Calculations on the titanium tin phosphide Ti₅Sn₂P₂ [Cmce] with r²SCAN yield a volume-normalised absorption cross-section of a small spherical particle in water over 400–700 nm of 15 μm²/μm³ and a volume-normalised absorption cross-section of a small spherical particle in water over 700–1350 nm of 5.0 μm²/μm³.
With r²SCAN, we obtain for intermetallic HfNb₆Mo₂ [C2/m] a volume-normalised absorption cross-section of a small spherical particle in water over 400–700 nm of 12 μm²/μm³ and a volume-normalised absorption cross-section of a small spherical particle in water over 700–1350 nm of 4.0 μm²/μm³.
Calculations on intermetallic YAu₈ [I4/mmm] with r²SCAN yield a volume-normalised absorption cross-section of a small spherical particle in water over 400–700 nm of 29 μm²/μm³ and a volume-normalised absorption cross-section of a small spherical particle in water over 700–1350 nm of 3.0 μm²/μm³.
With r²SCAN, we obtain for the barium palladium tin arsenide BaPd₂SnAs [I4/mmm] a volume-normalised absorption cross-section of a small spherical particle in water over 400–700 nm of 28 μm²/μm³ and a volume-normalised absorption cross-section of a small spherical particle in water over 700–1350 nm of 8.1 μm²/μm³.
Calculations on Cu₃SbTe₄ [I4̄2m] with r2SCAN+rVV10 yield a volume-normalised absorption cross-section of a small spherical particle in water over 400–700 nm of 14 μm²/μm³ and a volume-normalised absorption cross-section of a small spherical particle in water over 700–1350 nm of 6.6 μm²/μm³.
Calculations on intermetallic Hf₄Pd [I4/mmm] with r²SCAN yield a volume-normalised absorption cross-section of a small spherical particle in water over 400–700 nm of 18 μm²/μm³ and a volume-normalised absorption cross-section of a small spherical particle in water over 700–1350 nm of 4.8 μm²/μm³.
With r²SCAN, we obtain for the yttrium indium boride Y₂InB₂ [Cmmm] a volume-normalised absorption cross-section of a small spherical particle in water over 400–700 nm of 18 μm²/μm³ and a volume-normalised absorption cross-section of a small spherical particle in water over 700–1350 nm of 6.5 μm²/μm³.
Calculations on intermetallic Ni₄Zn₅Ga [C2/m] with r²SCAN yield a volume-normalised absorption cross-section of a small spherical particle in water over 400–700 nm of 23 μm²/μm³ and a volume-normalised absorption cross-section of a small spherical particle in water over 700–1350 nm of 4.8 μm²/μm³.